{"compound": "Cu3Au4In", "space_group": "I4/mmm", "method": "r²SCAN", "cell volume (Z = 2) [Å³]": 251.5, "volume per atom [Å³]": 15.72}
{"compound": "cubic FePd6Au", "space_group": "Fm-3m, cubic", "method": "r²SCAN", "cell volume (32 atoms) [Å³]": 479.7, "volume per atom [Å³]": 14.99}